DFT results

According to r²SCAN shifted to the HSE06 gap, Pd₃As₂O₈ [P1̄, no. 2] has a theoretical absorption threshold measured from the band-gap energy of 0.06 eV, an optical absorption edge at 10 μm⁻¹ (direct transitions only) of 3.36 eV, a coefficient of direct absorption for 589 nm light of 0.00 per μm and an ideal solar cell efficiency η (thickness L = 0.5 μm, direct absorption) of 10.3 %.

At the r²SCAN+U shifted to the HSE06 gap level, CrNa₂RbO₄ [I4̄2m, no. 121] shows a theoretical absorption threshold measured from the band-gap energy of 1.76 eV, an optical absorption edge at 10 μm⁻¹ (direct transitions only) of 4.24 eV, a coefficient of direct absorption for 589 nm light of 0.00 per μm and an ideal solar cell efficiency η (thickness L = 0.5 μm, direct absorption) of 0.5 %.

At the r²SCAN+rVV10 shifted to the HSE06 gap level, Sn₃MgCa₂Te₆ [C2/m, no. 12] shows a theoretical absorption threshold measured from the band-gap energy of 0.74 eV, an optical absorption edge at 10 μm⁻¹ (direct transitions only) of 2.03 eV, a coefficient of direct absorption for 589 nm light of 13 per μm and an ideal solar cell efficiency η (thickness L = 0.5 μm, direct absorption) of 14.2 %.

At the r²SCAN+rVV10 shifted to the HSE06 gap level, MgCsSbS₃ [P2₁/m, no. 11] shows a theoretical absorption threshold measured from the band-gap energy of 0.31 eV, an optical absorption edge at 10 μm⁻¹ (direct transitions only) of 3.16 eV, a coefficient of direct absorption for 589 nm light of 0.00 per μm and an ideal solar cell efficiency η (thickness L = 0.5 μm, direct absorption) of 8.7 %.

According to r²SCAN+rVV10 shifted to the HSE06 gap, C12H9Cl4N2O2 [P-1] has a theoretical absorption threshold measured from the band-gap energy of 0.03 eV, an optical absorption edge at 10 μm⁻¹ (direct transitions only) of 1.27 eV, a coefficient of direct absorption for 589 nm light of 0.014 per μm and an ideal solar cell efficiency η (thickness L = 0.5 μm, direct absorption) of 12.3 %.

At the r²SCAN+rVV10 shifted to the HSE06 gap level, Zn₂PAt [I4̄2d, no. 122] shows a theoretical absorption threshold measured from the band-gap energy of 0.05 eV, an optical absorption edge at 10 μm⁻¹ (direct transitions only) of 3.39 eV, a coefficient of direct absorption for 589 nm light of 0.00 per μm and an ideal solar cell efficiency η (thickness L = 0.5 μm, direct absorption) of 16.7 %.

According to r²SCAN shifted to the HSE06 gap, Pu₃Ba₂O₈ [C2/m, no. 12] has a theoretical absorption threshold measured from the band-gap energy of 0.04 eV, an optical absorption edge at 10 μm⁻¹ (direct transitions only) of 2.99 eV, a coefficient of direct absorption for 589 nm light of 0.00 per μm and an ideal solar cell efficiency η (thickness L = 0.5 μm, direct absorption) of 9.2 %.

According to r²SCAN+rVV10 shifted to the HSE06 gap, ordered ZrTe₀.₅Se₁.₅ [C2/m, no. 12] has a theoretical absorption threshold measured from the band-gap energy of 0.55 eV, an optical absorption edge at 10 μm⁻¹ (direct transitions only) of 1.28 eV, a coefficient of direct absorption for 589 nm light of 53 per μm and an ideal solar cell efficiency η (thickness L = 0.5 μm, direct absorption) of 6.1 %.

At the r²SCAN shifted to the HSE06 gap level, InSr₃N₃ [P6₃/m, no. 176] shows a theoretical absorption threshold measured from the band-gap energy of 0.45 eV, an optical absorption edge at 10 μm⁻¹ (direct transitions only) of 2.31 eV, a coefficient of direct absorption for 589 nm light of 7.2 per μm and an ideal solar cell efficiency η (thickness L = 0.5 μm, direct absorption) of 19.7 %.

At the r²SCAN+rVV10 shifted to the HSE06 gap level, NbNaKCl₆ [P3̄1c, no. 163] shows a theoretical absorption threshold measured from the band-gap energy of 0.15 eV, an optical absorption edge at 10 μm⁻¹ (direct transitions only) of 4.58 eV, a coefficient of direct absorption for 589 nm light of 0.00 per μm and an ideal solar cell efficiency η (thickness L = 0.5 μm, direct absorption) of 8.5 %.

According to r²SCAN+rVV10 shifted to the HSE06 gap, DyTb₂Rb₃Te₆ [C2/m, no. 12] (remark: 4f levels left out) has a theoretical absorption threshold measured from the band-gap energy of 0.95 eV, an optical absorption edge at 10 μm⁻¹ (direct transitions only) of 2.95 eV, a coefficient of direct absorption for 589 nm light of 0.00 per μm and an ideal solar cell efficiency η (thickness L = 0.5 μm, direct absorption) of 3.8 %.

At the r²SCAN+rVV10 shifted to the HSE06 gap level, Na2PuBr2Cl4 [C2/m] shows a theoretical absorption threshold measured from the band-gap energy of 0.23 eV, an optical absorption edge at 10 μm⁻¹ (direct transitions only) of 4.31 eV, a coefficient of direct absorption for 589 nm light of 0.27 per μm and an ideal solar cell efficiency η (thickness L = 0.5 μm, direct absorption) of 15.1 %.